r2SCAN+rVV10 gives the (211) surface of La3Au3Bi4 (space group I-43d) (ending in Bi over La and, on the other side, ending in Au over Bi) an average surface energy of the two slab faces of 1.06 J m⁻² and a mean tensile surface stress averaged over in-plane directions of 1.0 N/m.

DFT (r2SCAN) predicts that a dilute solid solution of indium in Ti₂AlC MAX phase (remark: it replaces Al) has an enthalpy of solution at saturation of 0.07 eV and a volume difference relative to the pure host of 2.7 Å³ per solute atom.

r2SCAN+rVV10 predicts that a P6/mmm TaB₂(101̄1)/Pm3̄m Sr₃SnO(110) junction has a work of separation (WoS) of 1.18 J m⁻², a d_min (film–substrate) of 2.70 Å and a contact potential difference Φ(TaB₂) − Φ(Sr₃SnO) of 2.61 eV.

hybrid DFT (HSE06) gives the F–F complex (F_O–Fᵢ) in c-indium sesquioxide a (+/0) defect level above the top of the valence band of 0.32 eV and a (+/0) defect level below the bottom of the conduction band of 2.29 eV.